Calculations on alpha-ferrous orthosilicate with AM05 yield a unit-cell volume (Z = 4) of 289.8 Å³ and a volume per atom of 10.35 Å³.